{"formula": "Al5FePdSr", "sg": "No. 44", "xc": "PET-OMat-S (machine-learned potential)", "cell volume V (Z = 2) [Å³]": 299.2}
{"formula": "Ga2InN3", "sg": "No. 119", "xc": "DFT-PBE", "volume of the conventional unit cell [Å³]": 159.3, "number of atoms in the cell": 12}
{"formula": "NiIrGe", "sg": "No. 194", "xc": "SevenNet-l3i5 (machine-learned potential)", "unit cell volume [Å³]": 78.65, "number of formula units Z": 2}
{"formula": "Ag2LuLiP2", "sg": "No. 164", "xc": "MACE-MPA-0 (machine-learned potential)", "unit cell volume [Å³]": 103.8, "number of formula units Z": 1}
{"formula": "NbTaSrLi2O7", "sg": "No. 65", "xc": "DFT-PBEsol", "unit cell volume [Å³]": 563.4, "number of atoms in the cell": 48}
{"formula": "TiSnPb2O6", "sg": "No. 99", "xc": "DFT (LDA)", "unit cell volume (10 atoms) [Å³]": 129.2}
{"formula": "Ba2Pd4SnSb3", "sg": "P-4m2", "xc": "DFT-r2SCAN", "unit-cell volume [Å³]": 244.5, "number of atoms in the cell": 10}
{"formula": "Bi3Au", "sg": "No. 221", "xc": "DFT-PBEsol", "cell volume V (4 atoms) [Å³]": 107.4}
{"formula": "InLiSe2", "sg": "No. 166", "xc": "DFT-HSE06", "unit-cell volume (hexagonal axes, 12 atoms) [Å³]": 258.4}
{"formula": "Pd4MnSc5", "sg": "No. 123", "xc": "r2SCAN+rVV10", "cell volume (10 atoms) [Å³]": 179.0, "volume per atom [Å³]": 17.90}
{"formula": "Pm4O5Se", "sg": "No. 164", "xc": "DFT-r2SCAN", "volume of the conventional unit cell (Z = 1) [Å³]": 168.9, "volume per atom [Å³]": 16.89}
{"formula": "Mg6ZrS8", "sg": "Fm-3m", "xc": "DFT-r2SCAN", "unit cell volume [Å³]": 1131, "number of atoms in the cell": 60}
{"formula": "SrLaNiO4", "sg": "I4mm", "xc": "DFT-PBE", "unit-cell volume (Z = 2) [Å³]": 184.0, "volume per atom [Å³]": 13.14}
{"formula": "MoTa2Si2", "sg": "No. 127", "xc": "DFT-HSE06", "unit cell volume (Z = 2) [Å³]": 151.1}
{"formula": "ZnAlCu2Mg8", "sg": "No. 89", "xc": "DFT (LDA)", "conventional cell volume (Z = 1) [Å³]": 222.4}
{"formula": "Sb6TeSe3", "sg": "No. 6", "xc": "CHGNet 0.3.0 (machine-learned potential)", "volume of the unit cell [Å³]": 308.5, "number of formula units Z": 1}
{"formula": "Fe4ErGe2", "sg": "No. 58", "xc": "DFT-r2SCAN", "unit-cell volume [Å³]": 207.6, "number of atoms in the cell": 14}
{"formula": "MgB2GeN4", "sg": "No. 121", "xc": "MACE-MPA-0 (machine-learned potential)", "cell volume V [Å³]": 138.4, "number of atoms in the cell": 16}
{"formula": "AgInC4P2N2", "sg": "Cmm2", "xc": "DFT-r2SCAN", "unit cell volume [Å³]": 607.8, "number of formula units Z": 2, "volume per atom [Å³]": 30.39}
{"formula": "HfCdAg2Se2Te2", "sg": "No. 42", "xc": "DFT-r2SCAN", "unit cell volume [Å³]": 981.3, "number of formula units Z": 4}
{"formula": "Ni6TiSb", "sg": "No. 123", "xc": "SG4", "volume of the conventional unit cell [Å³]": 95.01, "number of atoms in the cell": 8, "volume per atom [Å³]": 11.88}
{"formula": "ordered Sn0.25Ge0.75O2", "sg": "No. 65", "xc": "DFT-PBEsol", "volume of the unit cell (24 atoms) [Å³]": 242.9, "volume per atom [Å³]": 10.12}
{"formula": "CaB2S4", "sg": "No. 14", "xc": "DFT-r2SCAN", "unit cell volume [Å³]": 502.0, "number of formula units Z": 4}
{"formula": "Sr2SiS4", "sg": "No. 11", "xc": "DFT-r2SCAN", "unit cell volume [Å³]": 344.8, "number of atoms in the cell": 14, "volume per atom [Å³]": 24.63}
{"formula": "Ag2Y3Ce", "sg": "No. 123", "xc": "DFT (LDA)", "unit cell volume [Å³]": 142.6, "number of formula units Z": 1, "volume per atom [Å³]": 23.76}
{"formula": "TiNb2HfO8", "sg": "No. 35", "xc": "PET-OMat-S (machine-learned potential)", "unit cell volume [Å³]": 289.7, "number of formula units Z": 2, "volume per atom [Å³]": 12.07}
{"formula": "Li3Y2NpSe6", "sg": "C2/m", "xc": "DFT-r2SCAN", "cell volume (24 atoms) [Å³]": 569.3}
{"formula": "AlNi6Co", "sg": "No. 123", "xc": "MACE-MPA-0 (machine-learned potential)", "unit cell volume [Å³]": 88.96, "number of atoms in the cell": 8}
{"formula": "Na4BrCl3", "sg": "Pm-3m", "xc": "DFT-PBEsol", "volume of the unit cell (8 atoms) [Å³]": 185.3, "volume per atom [Å³]": 23.16}
{"formula": "chalcopyrite ZnSiAs2", "xc": "DFT-r2SCAN", "unit cell volume (Z = 4) [Å³]": 343.4}
{"formula": "TaLa2PO8", "sg": "No. 8", "xc": "MACE-MPA-0 (machine-learned potential)", "unit-cell volume [Å³]": 302.5, "number of atoms in the cell": 24}
{"formula": "L12 PdCu3", "sg": "Pm-3m", "xc": "PET-OMAD-S (machine-learned potential)", "unit cell volume [Å³]": 48.83, "number of atoms in the cell": 4}